First-principles data

DFT (r2SCAN) gives IrGaSn [I4/mmm, no. 139] an energy above hull of 58 meV/atom, a cohesive energy of 4.75 eV/atom, a states at Fermi level of 0.34 per eV per atom, an unenhanced Sommerfeld coefficient of 2.40 mJ/(mol K²), a density of 10.86 g/cm³ and a formation energy with spin-orbit coupling of -0.326 eV/atom. PBEsol+DMFT gives TiPtAl2 [P4/mmm, no. 123] an electronic heat capacity coefficient γ of 3.488 mJ/(mol K²). DFT (r2SCAN) gives Pd3Pt3Au2 [C2/m] an energy above hull of 57 meV/atom, a cohesive energy of 4.54 eV/atom, a states at Fermi level of 1.29 per eV per atom, an unenhanced Sommerfeld coefficient of 24.40 mJ/(mol K²), a density of 17.19 g/cm³ and a formation energy with spin-orbit coupling of -0.026 eV/atom. PBEsol+DMFT predicts that Cr2GaC MAX phase [P63/mmc] has an electronic heat capacity coefficient γ of 10.768 mJ/(mol K²). As measured, it has a Sommerfeld coefficient of 20.248 mJ/(mol K²) (Cr2AlC type, specific heat). PBEsol+DMFT predicts that Co2N [Pbcn] has an electronic heat capacity coefficient γ of 12.372 mJ/(mol K²). DFT (r2SCAN) gives Ba2PdZn2 [C2/m, no. 12] an energy above hull of 30 meV/atom, a cohesive energy of 2.61 eV/atom, a states at Fermi level of 0.60 per eV per atom, an unenhanced Sommerfeld coefficient of 7.05 mJ/(mol K²) and a density of 5.62 g/cm³. r2SCAN+rVV10 gives HgCdS2 [I-42d] an isochoric heat capacity (50 K) of 40.0 J/(mol K), an isochoric heat capacity (100 K) of 63.2 J/(mol K), an isochoric heat capacity (200 K) of 86.0 J/(mol K), an isochoric heat capacity (298 K) of 93.2 J/(mol K), an isochoric heat capacity (600 K) of 98.0 J/(mol K) and an isochoric heat capacity (1000 K) of 99.2 J/(mol K). DFT (r2SCAN) predicts that BaMn2AsN2 [P-1, no. 2] has an energy above hull of 187 meV/atom, a cohesive energy of 4.13 eV/atom, a states at Fermi level of 0.10 per eV per atom, an unenhanced Sommerfeld coefficient of 1.32 mJ/(mol K²) and a density of 4.95 g/cm³. DFT (r2SCAN) predicts that TiNb2Mo3 [Cmmm, no. 65] has an energy above hull of 37 meV/atom, a cohesive energy of 5.83 eV/atom, a states at Fermi level of 1.04 per eV per atom, an unenhanced Sommerfeld coefficient of 14.70 mJ/(mol K²) and a density of 8.82 g/cm³. DFT (r2SCAN) predicts that Ca2Cu2Ga [Immm] has an energy above hull of 0.0 meV/atom, a cohesive energy of 3.26 eV/atom, a states at Fermi level of 0.42 per eV per atom, an unenhanced Sommerfeld coefficient of 4.95 mJ/(mol K²) and a density of 4.49 g/cm³. DFT (r2SCAN) gives BaY2O4 [Pnma] an isochoric heat capacity (50 K) of 25.9 J/(mol K), an isochoric heat capacity (100 K) of 70.0 J/(mol K), an isochoric heat capacity (200 K) of 125.3 J/(mol K), an isochoric heat capacity (298 K) of 147.7 J/(mol K), an isochoric heat capacity (600 K) of 167.3 J/(mol K) and an isochoric heat capacity (1000 K) of 171.5 J/(mol K). r2SCAN+rVV10 gives Ag3ReI2Br6 [C2/m, no. 12] an energy above hull of 18 meV/atom, a cohesive energy of 2.79 eV/atom, a states at Fermi level of 0.37 per eV per atom, an unenhanced Sommerfeld coefficient of 10.6 mJ/(mol K²), a density of 6.04 g/cm³ and a formation energy with spin-orbit coupling of -0.340 eV/atom. DFT (r2SCAN) gives Zr2TiSi2 [P4/mbm] an energy above hull of 21 meV/atom, a cohesive energy of 5.98 eV/atom, a states at Fermi level of 0.39 per eV per atom, an unenhanced Sommerfeld coefficient of 4.60 mJ/(mol K²) and a density of 5.35 g/cm³. DFT (r2SCAN) predicts that La12Co6Pt [Im-3, no. 204] has an energy above hull of 122 meV/atom, a cohesive energy of 4.35 eV/atom, a states at Fermi level of 0.88 per eV per atom, an unenhanced Sommerfeld coefficient of 39.5 mJ/(mol K²), a density of 7.28 g/cm³ and a formation energy with spin-orbit coupling of -0.076 eV/atom. DFT (r2SCAN) gives Ni3In with Ag on 7 of 18 Ni sites and Al on 2 of 6 In sites (remark: it fails the test of stability) a volume change on forming from the elements of -8.44 %, a heat of formation of -0.0284 eV/atom and an energy above competing phases of 0.1872 eV/atom. DFT (r2SCAN) predicts that CeCu6O8Br [Fm-3m, no. 225] has an energy above hull of 0.0 meV/atom, a cohesive energy of 4.52 eV/atom, a states at Fermi level of 0.09 per eV per atom, an unenhanced Sommerfeld coefficient of 3.4 mJ/(mol K²) and a density of 6.05 g/cm³.